Calculated properties

| Crystal | Space group | System | Method | Remark | Result |
|---|---|---|---|---|---|
| orthorhombic NiZn$_5$ | Amm2 | - | DFT (r2SCAN) | - | states at the Fermi level 0.32 per eV per atom |
| zinc-blende ZnO | - | Mg-for-Zn substitution, at the allowed chemical potentials that minimize its formation energy | r2SCAN with HSE06 band edges | - | formation energy with Fermi level in mid gap 0.14 eV |
| TlCrGe2Cl8 | P-3 | - | r2SCAN+U+rVV10 shifted to the HSE06 gap | - | refractive index at long wavelengths 2.07; electronic permittivity 4.28; refractive index at 589 nm 2.15; birefringence at long wavelengths 0.006; birefringence at 589 nm 0.019; Abbe number 18 |
| rhombohedral SrHfBi$_2$ | R$\bar{3}$m | - | r2SCAN+rVV10 | - | absorption of a small sphere in water (400 to 700 nm) 15 μm²/μm³; absorption of a small sphere in water (700 to 1350 nm) 4.9 μm²/μm³ |
| tetragonal Sc$_2$CoIn | P4/mmm | - | r2SCAN+DMFT at 600 K with a fixed double counting | - | magnetic ions' share of the states at the poorer edge of the gap by DMFT, taken as 0 if there is no gap or a wide band sets it 0.00 % |
| Ti5TaIr6 | Immm | - | DFT (r2SCAN) | - | states at Fermi level with spin-orbit coupling 0.58 per eV per atom; cohesive energy with spin-orbit coupling 6.67 eV/atom |
| orthorhombic copper(II) selenate (CuSeO$_4$) | C222$_1$ | - | DFT (r2SCAN) | - | electron effective mass 8.80 electron masses |
| orthorhombic SrScSi$_4$ | Pbam | - | DFT (r2SCAN) | - | formation energy -0.4 eV per atom |
| Zn2SiTe4 | I-42m | - | HSE06+SOC | - | undoped conductivity over relaxation time (900 K) 0.00017 ×10¹⁸ per Ω m s |
| tetragonal Y$_4$Ru$_3$Au | P4/mmm | - | DFT (r2SCAN) | - | colour CIELAB (L*) 74; colour CIELAB (a*) -3; colour CIELAB (b*) 5; colour CIELAB (C*) 6 |
| rhombohedral TlMg$_2$OsO$_6$ | R3 | - | hybrid DFT (HSE06) | - | magnetic moment 0.0 μB per atom |
| hexagonal MnFeAs | P$\bar{6}$2m | - | r2SCAN+DMFT at 600 K with a fixed double counting, paramagnetic | - | paramagnet's gap by DMFT 0.0 eV; largest instantaneous local moment along one axis by DMFT 3.59 μB; paramagnet's largest lasting local moment along one axis by DMFT 3.39 μB |
| BaSnN2 | R-3m | - | DFT (r2SCAN) | - | bulk modulus 126 GPa |
| Na6MgBr6Cl2 | Fm-3m | - | r2SCAN+rVV10 | - | electron density of states mass 0.35 m_e; effective density of conduction states at 300 K 5.1e+18 per cm³; distance to the next conduction band 1.12 eV; hole mass 2.9 m_e; hole density of states mass 7.9 m_e; effective density of valence states at 300 K 5.6e+20 per cm³ |
| orthorhombic Ag$_5$PTe$_2$S$_4$ | Amm2 | - | r2SCAN+SOC | The undoped crystal's own electrons and holes change the coefficient by 10 μV/K or more up to 10²⁰ per cm³ at 300 K, up to 10²¹ at 600 K and up to 10²¹ at 900 K, and the second set's often at heavier doping and lower temperature too. Those values, of which some even have their sign reversed, hang on the overlap, and on giving electrons and holes the same relaxation time. r2SCAN can close a real gap. HSE06 gives these bands a gap of 0.16 eV | undoped conductivity over relaxation time (a, 300 K) 0.63 ×10¹⁸ per Ω m s; undoped conductivity over relaxation time (a, 600 K) 1.4 ×10¹⁸ per Ω m s; undoped conductivity over relaxation time (a, 900 K) 2.5 ×10¹⁸ per Ω m s; undoped conductivity over relaxation time (b, 300 K) 2.0 ×10¹⁸ per Ω m s; undoped conductivity over relaxation time (b, 600 K) 3.8 ×10¹⁸ per Ω m s; undoped conductivity over relaxation time (b, 900 K) 5.8 ×10¹⁸ per Ω m s |
| monoclinic Ga(SO$_4$)F | C2/c | - | DFT (r2SCAN) | - | static dielectric constant 7 |
| tetragonal LaIr$_2$SnP | P4/nmm | - | DFT (r2SCAN) | - | mean interband ε2 from 800 to 2500 nm 26 |
| K3YF6 | P21/c | - | HSEsol | - | calculated least direct gap 8.84 eV; density 2.92 g/cm³; energy above competing phases 14 meV/atom |
| monoclinic KNa$_3$Au$_2$Bi$_2$ | Pm | - | r2SCAN+rVV10 | - | electron effective mass 0.28 electron masses |
| tetragonal LaY$_2$Al | P4/mmm | - | DFT (r2SCAN) | - | calculated band gap 0.0 eV |
| NiAlGe | F-43m | - | DFT (r2SCAN) | - | formation energy -0.4 eV per atom |
| monoclinic InGaSe$_2$ | Pm | - | r2SCAN+rVV10 | - | formation energy -0.7 eV per atom |
| rhombohedral Pd$_2$Zn$_3$ | R$\bar{3}$m | - | DFT (r2SCAN) | - | colour CIELAB (L*) 85; colour CIELAB (a*) -2; colour CIELAB (b*) 14; colour CIELAB (C*) 14 |
| monoclinic Cd$_2$SnGeP$_2$Bi$_2$ | C2 | - | DFT (PBEsol) | - | shear modulus (Hill average) 16.71 GPa; Young's modulus (Hill average) 44.89 GPa; Poisson's ratio (Hill average) 0.343; longitudinal speed of sound in a polycrystal 3.296 km/s; transverse speed of sound in a polycrystal 1.610 km/s; elastic Debye temperature 175.6 K |
| hexagonal LuHf$_3$Be$_4$Ge$_4$ | P$\bar{6}$m2 | (10$\bar{1}$1) slab | DFT (PBEsol) | - | surface energy 2.1 J/m² |
| Zr2PtSiGe | I4/m | - | PET-OMat-S (machine-learned potential) | - | volume 17 Å³ per atom |
| hexagonal La$_2$In | P$\bar{6}$m2 | - | DFT (r2SCAN) | has imaginary modes | most imaginary phonon frequency -15 cm-1; highest phonon frequency 133 cm-1 |
| HfRuRhZn | Pmmm | - | DFT (r2SCAN) | - | absorption of a small sphere in water (400 to 700 nm) 10 μm²/μm³; absorption of a small sphere in water (700 to 1350 nm) 7.4 μm²/μm³ |
| tetragonal ZrIr$_2$Zn | P4/mmm | - | DFT (r2SCAN) | - | permittivity at 633 nm (ε1) 10; permittivity at 633 nm (ε2) 29 |
| TiVWCr | F-43m | - | DFT (r2SCAN) | - | unscreened plasma energy of free electrons 4.37 eV; lowest plasmon 10.53 eV; sunlight absorbed by an opaque piece 39 %; daylight through a 10 nm film 17 %; mean interband ε2 from 800 to 2500 nm 51 |
| rhombohedral In$_3$Al$_2$As$_5$ | R3m | uniaxially strained by +4.5% along [0001] | r2SCAN50 | - | calculated smallest direct gap 2.899 eV; energy relative to the unstrained cell 20.27 meV/atom; uniaxial stress, positive in tension 5.700 GPa |
| tetragonal VRhGe | P4/nmm | - | DFT (r2SCAN) | - | magnetic moment 0.0 μB per atom |